Calculated properties

At the r2SCAN meta-GGA level, Ta (space group Im-3m) shows a unit-cell volume (2 atoms) of 36.17 Å³. At the DFT-LDA level, NaNCO (space group Cmcm) shows a unit cell volume (16 atoms) of 209.8 Å³ and a volume per atom of 13.11 Å³. According to optB88-vdW, CuPbSeF (space group P4/nmm) has a volume of the unit cell (Z = 2) of 150.7 Å³. According to SevenNet-l3i5 (machine-learned potential), HgSn4S5 (space group I4/mmm) has a unit cell volume (Z = 2) of 490.8 Å³ and a volume per atom of 24.54 Å³. At the DFT (PBE) level, TiCrN (space group Cmmm) shows a cell volume V of 132.4 Å³, a number of atoms in the cell of 12 and a volume per atom of 11.03 Å³. According to DFT (PBEsol), zinc-blende MgSe (space group F-43m) has a unit cell volume (Z = 4) of 209.3 Å³. At the r2SCAN meta-GGA level, W₂B (ditungsten boride) (space group I4/mcm) shows a cell volume of 147.1 Å³ and a number of formula units Z of 4. According to non-SCC DFTB (tight binding), SiC (silicon carbide) (space group P6₃/mmc) has a volume of the conventional unit cell of 46.02 Å³ and a number of formula units Z of 2. At the PET-OMat-S (machine-learned potential) level, Sc₃Cu₂In (space group P4/mmm) shows a unit-cell volume of 114.1 Å³ and a number of formula units Z of 1. According to r2SCAN meta-GGA, Mg3Au (space group P63/mmc) has a cell volume V of 160.2 Å³, a number of atoms in the cell of 8 and a volume per atom of 20.02 Å³. According to PET-OMAD-S (machine-learned potential), Ti₂AlC MAX phase (space group P6₃/mmc) has a volume of the conventional unit cell of 108.9 Å³, a number of atoms in the cell of 8 and a volume per atom of 13.61 Å³. According to r2SCAN meta-GGA, Cs₂Sr₂STe₂ (space group C2/m) has a unit cell volume (14 atoms) of 656.9 Å³ and a volume per atom of 46.92 Å³.